| Formula | Symmetry | Method | Result |
|---|---|---|---|
| HgSc4P4Te | R3m | HSE06 | volume of the conventional unit cell (hexagonal axes, 30 atoms) 612.6 Å³ |
| Cs2AgInBr3Cl3 | Fmm2 | PET-OMAD-S (machine-learned potential) | volume of the conventional unit cell (40 atoms) 1210 Å³ |
| Sn2PbSi | Pmm2 | PBE | volume of the conventional unit cell (Z = 1) 135.5 Å³ |
| BaPtSi3 | I4mm | r²SCAN | volume of the conventional unit cell 197.1 Å³; number of formula units Z 2 |
| Fe2PBr | R-3m | PBE | volume of the conventional unit cell (hexagonal axes, Z = 3) 184.3 Å³; volume per atom 15.36 Å³ |
| PdAuSn4 | P4/mmm | HSE06 | volume of the conventional unit cell 143.9 Å³; number of formula units Z 1; volume per atom 23.98 Å³ |
| In3AlSb4 | Pm | LAK | volume of the conventional unit cell 285.6 Å³; number of formula units Z 1 |
| As2Te9Cl4 | C2 | r²SCAN+D4 | volume of the conventional unit cell (30 atoms) 1040 Å³ |
| Sc3Sb2Te | P-3m1 | PBEsol | volume of the conventional unit cell 146.9 Å³; number of atoms in the cell 6; volume per atom 24.49 Å³ |
| LaSi6 | Cmcm | PBE | volume of the conventional unit cell 526.4 Å³; number of atoms in the cell 28 |
| SrCaNBr | P-3m1 | PET-OMat-S (machine-learned potential) | volume of the conventional unit cell (Z = 2) 183.1 Å³ |
| NbTi3O8 | C222 | SevenNet-l3i5 (machine-learned potential) | volume of the conventional unit cell 292.9 Å³; number of formula units Z 2 |
| Ga6AlInP6As2 | P1 | PET-OMat-S (machine-learned potential) | volume of the conventional unit cell 355.4 Å³; number of formula units Z 1 |
| MgTaCu2 | Pmmm | PBEsol | volume of the conventional unit cell (4 atoms) 58.70 Å³; volume per atom 14.68 Å³ |
| GeSi5C2 | Pmm2 | LDA | volume of the conventional unit cell 115.1 Å³; number of atoms in the cell 8 |
| NaAg3Si2O6 | Pca21 | r²SCAN+rVV10 | volume of the conventional unit cell (48 atoms) 638.4 Å³ |